Calculated properties

Within r2SCAN+rVV10, Ag$_{5}$Br$_{2}$Cl$_{4}$(01$\bar{1}$5) in #166 (remark: perhaps lowered by a distortion) is found to have an E$_{surf}$ of 0.28 J m-2.
B20 AuBe(110) was studied in r2SCAN, where its E$_{surf}$ equals 1.33 J m-2.
The (101) surface of Ag2CdSiTe4 in I-42m was studied in r2SCAN+rVV10, where its E$_{surf}$ equals 0.42 J m-2.
Within r2SCAN, the (001) surface of brannerite-type MgV2O6 in C2/m (ending in O over V) is found to have an E$_{surf}$ of 0.52 J m-2.
The (101) surface of GeTe$_{2}$ (germanium ditelluride) in #122 was studied in r2SCAN (remark: may be polar), where its E$_{surf}$ equals 0.40 J m-2.
CaO$_{7}$Si$_{2}$Sr$_{2}$(101) in #113 was studied in r2SCAN, where its E$_{surf}$ equals 0.96 J m-2.
Within PBEsol, the (010) surface of Ta3W5Mo4 in C2/m is found to have an E$_{surf}$ of 3.29 J m-2.
Within r2SCAN+U, the (211) surface of Lu2Ni2O7 in Fd-3m (no spin) (remark: may be polar) is found to have an E$_{surf}$ of 2.28 J m-2.